DFT results

Within HSE06+D3, monoclinic WMo3Se8 (Cm) is found to have an E − E(R3m ordering) of 0.013 meV atom⁻¹.

monoclinic PbGe3Te4 (Pm) was studied in PBEsol, where its E − E(R3m ordering) equals -22.61 meV atom⁻¹.